DFT results

We ran HSE06 hybrid DFT on neutral V_Pd (next to 2 Al, 6 Pd and 4 Sc) in AlPd5Sc2 (space group Pbam) (32-atom cell, chemical potentials of the pure elements) (remark: doubtful: it includes the strain energy of another functional's geometry) and found that its defect formation energy is 1.90 eV. When RbK2PuBr6 (space group P21/c) is calculated with r2SCAN+U, the field gradient Vzz (Rb) is -1.89 ×10²¹ V/m², the field gradient's asymmetry (Rb) is 0.52, the quadrupole coupling size (Rb) is 6.10 MHz, the highest NQR line (Rb) is 3.18 MHz, the field gradient Vzz (K) is 1.09 ×10²¹ V/m² and the field gradient's asymmetry (K) is 0.64. We ran r2SCAN+rVV10 on Ca2AuBi (space group P4/mmm) and found that its reflectance (450 nm) is 47 %, its reflectance (550 nm) is 59 %, its reflectance (633 nm) is 67 % and its reflectance (650 nm) is 69 %. When AuTaF6 (space group P42/mcm) is calculated with SG4, the volume is 15.4 Å³ per atom. We ran r2SCAN+rVV10 shifted to the HSE06 gap on Bi2GaK3 (space group Ibam) and found that its refractive index at 589 nm (along a) is 3.38, its refractive index at 589 nm (along b) is 2.80 and its refractive index at 589 nm (along c) is 3.74. When C12H12BrIO2 (space group P-1) is calculated with r2SCAN+rVV10, the nearest neighbours (C–H) is 1.08 Å, the nearest neighbours (C–O) is 1.22 Å, the nearest neighbours (C–C) is 1.39 Å, the nearest neighbours (C–Br) is 1.90 Å and the nearest neighbours (C–I) is 2.13 Å. When r-boron monosulfide (space group R-3m) is calculated with HSE06+D3(BJ), the calculated smallest direct gap is 4.277 eV. When ScHfPtCu (space group F-43m) is calculated with r2SCAN meta-GGA, the bulk modulus is 146 GPa. When GeSbSe glass (atomic ratio Ge:Sb:Se = 30:37:33) is calculated with r2SCAN+rVV10 (remark: a learned potential made the glass; its conductivities tend to be high), the Cahill-Pohl minimum thermal conductivity at 300 K is 0.33 W/(m K), the Cahill-Pohl minimum thermal conductivity at high temperature is 0.33 W/(m K), the longitudinal speed of sound is 2.71 km/s and the transverse speed of sound is 1.47 km/s. We ran r2SCAN and r2SCAN+rVV10 on Sr9As4S15 (space group R3m) and found that its refractive indices for light polarised (across c) is 2.265 and its refractive indices for light polarised (along c) is 2.238. When La3ZnAlS7 (space group P63) (at 600 K) is calculated with r2SCAN meta-GGA, the lattice thermal conductivity is 0.97 W/(m K), the isotopically pure lattice thermal conductivity is 0.98 W/(m K), the lattice thermal conductivity in 100 nm grains is 0.83 W/(m K), the lattice thermal diffusivity is 0.56 mm²/s, the isochoric heat capacity is 1.73 MJ/(m³ K) and the heat capacity weighted anharmonic linewidth percent of frequency is 4.1. We ran r2SCAN meta-GGA on CaPd6In5 (space group Cmmm) and found that its states at the Fermi level per eV per atom of its element (Ca 3d) is 0.23, its states at the Fermi level per eV per atom of its element (Pd 4d) is 0.19, its states at the Fermi level per eV per atom of its element (In 5s) is 0.071 and its states at the Fermi level per eV per atom of its element (In 5p) is 0.33. When CuZnRhF6 (space group P42nm) (at 300 K) is calculated with r2SCAN meta-GGA, the frequency below which heat is carried in 100 nm grains (50%) is 61 cm-1 and the frequency below which heat is carried in 100 nm grains (90%) is 161 cm-1. When NiRb3O2 (space group P41212) is calculated with r2SCAN meta-GGA, the electron mass (in the ab plane) is 4.1 m_e and the electron mass (along c) is 14 m_e. When CaMgRh2C2 (space group Fmmm) is calculated with r2SCAN meta-GGA, the density of states within about 0.4 eV of the Fermi level is 0.344 states/eV per atom. When calcium gadolinium aluminum oxide (CaGdAlO4) (space group I4mm) is calculated with r2SCAN meta-GGA, the Neel temperature is 1.0 K, the mean field temperature is 3.3 K, the Curie Weiss temperature is -5.3 K, the magnon bandwidth is 0.25 meV and the fastest magnon speed is 0.091 km/s. When Al9Cu2Ba3 (space group Immm) is calculated with r2SCAN meta-GGA, the resistivity times mean free path along worst axis is 46.3 ×10⁻¹⁶ Ω m². We ran r2SCAN meta-GGA on Mo24Se31 (space group R3) and found that its net moment is 0.00 μB per atom. We ran r2SCAN with spin–orbit coupling on Zr3Co8Cu (space group R3m) and found that its orbital moments (spins along c, Cu) is 0.003 μB and its orbital moments (spins along a, Cu) is 0.003 μB. When Sc on Al's site in amorphous Zr2Al2O7 is calculated with HSE06 hybrid DFT (remark: this method missed its lab check; a learned potential made the glass; only 2 of 6 sites gave a value), the standard deviation over sites of the vertical level above valence band (charge +1 to 0) is 0.27 eV. We ran r2SCAN with HSE06 band edges on Eu_Tm in double perovskite NbTmBa2O6 and found that its zero phonon line (electron capture at charge +1) is 3.33 eV, its relaxation energy (electron capture at charge +1) is 0.55 eV, its mean phonon energy (electron capture at charge +1) is 96 meV, its classical barrier to nonradiative capture (electron capture at charge +1) is 3.53 eV, its emission peak if radiative (electron capture at charge +1) is 2.78 eV and its emission width at 300 K (electron capture at charge +1) is 0.55 eV. We ran r2SCAN with spin–orbit coupling on conduction electrons in orthorhombic sodium metatantalate (space group Pnma) and found that its Seebeck coefficient at 300 K (doping 1e+18 per cm³) is -490 μV/K, its Seebeck coefficient at 300 K (doping 1e+19 per cm³) is -302 μV/K, its Seebeck coefficient at 300 K (doping 1e+20 per cm³) is -156 μV/K and its Seebeck coefficient at 300 K (doping 1e+21 per cm³) is -68 μV/K. We ran r2SCAN meta-GGA on Cu2BaSi2 (space group Cmcm) and found that its permittivity at 633 nm (ε1) is -4.0 and its permittivity at 633 nm (ε2) is 15. When Ga on Te's site in AgGaTe2 (space group I-42d) is calculated with r2SCAN+rVV10 with HSE06 band edges (remark: further charges may be stable), the zero phonon line (electron capture at charge 0) is 0.75 eV and the mean phonon energy (electron capture at charge 0) is 15 meV. We ran r2SCAN+rVV10 on a Ti2O3(11-20)/KLuS2(10-11) junction (remark: this method failed a lab check: work of separation) and found that its work of separation is 0.88 J/m². When BiCo3La3 (0001) (space group P63/m) (10.6 Å slab) is calculated with DFT (PBEsol), the surface energy is 1.01 J/m². When Ca3SeS2 (10-10) (space group P-3m1) (top layer Ca (out of CaS), then S (out of CaS) and CaSe, from the bulk band edges) is calculated with r2SCAN meta-GGA, the surface ionization energy is 3.03 eV. We ran r2SCAN with HSE06 band edges on H_i in Al2CuAgO4 (space group P-6m2) and found that its transition level above valence band (0/-1) is 2.25 eV and its transition level below conduction band (0/-1) is 0.09 eV. When KSc(C2O4)2·2H2O (space group P6222) is calculated with r2SCAN+rVV10 shifted to the HSE06 gap, the onset of direct absorption at 1 per μm is 5.44 eV, the calculated onset above band gap is 0.30 eV, the onset of direct absorption at 10 per μm is 5.95 eV, the direct absorption at 589 nm is 0.00 per μm and the efficiency of an ideal solar cell 0.5 μm thick by direct absorption is 0.0 %. We ran r2SCAN+U+rVV10 on Ga2CoCl8 (space group C2/c) and found that its net moment is 0.00 μB per atom. We ran r2SCAN+rVV10 on a Pt2Te3(0001)/Cs2Se3(110) junction (remark: this method failed a lab check: work of separation) and found that its work of separation is 0.29 J/m². When Au2Pd15La2 (space group R-3m) is calculated with r2SCAN meta-GGA, the resistivity times mean free path along worst axis is 16.9 ×10⁻¹⁶ Ω m².